DFT results

| crystal | space group | theory | remark | result |
|---|---|---|---|---|
| C2 N2 Ta1 Ti3 | I4/mmm, tetragonal | HISS | - | unit-cell volume 157.4 Å³; number of formula units Z 2; volume per atom 9.836 Å³ |
| C1 Si9 | I-4, tetragonal | r2SCAN | - | unit-cell volume (20 atoms) 353.0 Å³ |
| Co1 In2 | Fddd, orthorhombic | PBEsol | - | volume of the conventional unit cell 847.8 Å³; number of formula units Z 16 |
| Br6 Mn1 Re1 | Pnnm, orthorhombic | r2SCAN+U | - | unit cell volume 508.6 Å³; number of formula units Z 2 |
| Al1 Ga1 In2 N4 | Amm2, orthorhombic | HSE06 | - | unit cell volume 208.2 Å³; number of formula units Z 2 |
| In2 P1 Sb1 | P-3m1, trigonal | PET-OMat-S (machine-learned potential) | - | unit-cell volume (12 atoms) 300.0 Å³; volume per atom 25.00 Å³ |
| Bi7 Cu16 O32 V1 | C2, monoclinic | r2SCAN+U | - | volume of the unit cell 1260 Å³; number of atoms in the cell 112 |
| Br1 Cu1 Mg1 P1 | P4/mmm, tetragonal | PET-OMat-S (machine-learned potential) | - | cell volume 74.97 Å³; number of formula units Z 1 |
| Ca3 Fe1 Nb2 O9 | P-3m1, trigonal | PBEsol | - | volume of the unit cell 183.7 Å³; number of atoms in the cell 15 |
| WGe2 (tungsten digermanide) | Pnma, orthorhombic | revTPSS | - | unit cell volume (Z = 4) 185.6 Å³ |
| KAsO3 | Pbcm | r2SCAN | - | conventional cell volume 302.2 Å³; number of atoms in the cell 20 |
| monoclinic Na3YCl6 | P21/c | r2SCAN+rVV10 | - | unit cell volume (20 atoms) 486.2 Å³ |
| C15 LaRu2 | - | PET-OMat (a learned potential that was trained on PBE), at its own relaxed structure and not DFT's | - | volume of the conventional unit cell (Z = 8) 457.4 Å³ |
| Ca1 F6 K2 Mg1 | Fm-3m, cubic | PBEsol | - | unit-cell volume (Z = 4) 587.7 Å³ |
| Sn1 Ti5 | Cmmm, orthorhombic | r2SCAN | - | volume of the unit cell (12 atoms) 215.4 Å³; volume per atom 17.95 Å³ |
| Pt3 S5 Te1 | Cm, monoclinic | rVV10 | - | cell volume 372.7 Å³; number of atoms in the cell 18; volume per atom 20.70 Å³ |
| SnGe2O6 | C222 | PBEsol | - | unit-cell volume (Z = 2) 329.6 Å³ |
| CaYGaSi | Amm2 | vdW-DF | - | unit cell volume 197.0 Å³; number of atoms in the cell 8 |
| YInGe2 | P4/mmm | r2SCAN | - | cell volume V 85.60 Å³; number of atoms in the cell 4; volume per atom 21.40 Å³ |
| Li2HgI4 | P-42m | PBEsol | - | unit cell volume (Z = 1) 249.4 Å³ |
| C1 Pa1 Ru3 | Pm-3m, cubic | r2SCAN | - | conventional cell volume (5 atoms) 71.75 Å³ |
| Mg3 Mo1 N4 | P-1, triclinic | PBEsol | - | unit cell volume 162.9 Å³; number of formula units Z 2 |
| B1 cadmium(II) oxide | - | PET-OMat-S (machine-learned potential) | - | conventional cell volume (Z = 4) 109.5 Å³ |
| Cr2 Hf3 Ir2 Ti1 | I4mm, tetragonal | MACE-MPA-0 (machine-learned potential) | - | unit cell volume 262.8 Å³; number of formula units Z 2 |
| 2H-CuScO2 | P63/mmc | PET-OMAD-S (machine-learned potential) | - | unit cell volume (Z = 2) 100.4 Å³; volume per atom 12.55 Å³ |
| CaYAlO4 (CALYO) | Cmcm, orthorhombic | r2SCAN | - | unit cell volume (Z = 4) 312.8 Å³; volume per atom 11.17 Å³ |
| Ni5Cu3 | Cmmm | HSE06 | doubtful: it relaxed to a cell whose proportions differ from the given one's by over 8% | volume of the unit cell (Z = 2) 186.5 Å³; volume per atom 11.66 Å³ |
| O10 Rh3 V2 | P42/mnm, tetragonal | r2SCAN+rVV10 | - | unit cell volume 301.2 Å³; number of atoms in the cell 30; volume per atom 10.04 Å³ |
| Ca1 Mg8 Y3 | P3m1, trigonal | r2SCAN | - | volume of the unit cell (12 atoms) 317.4 Å³ |
| Ba2 Be1 O5 Sr2 | I-42m, tetragonal | r2SCAN | - | unit cell volume (160 atoms) 2712 Å³ |
| YAg2Al | Fm-3m | optB88-vdW | - | unit cell volume 318.1 Å³; number of formula units Z 4 |
| Al1 Ga3 N10 Sc6 | Amm2, orthorhombic | PBE | - | unit cell volume 432.1 Å³; number of formula units Z 2 |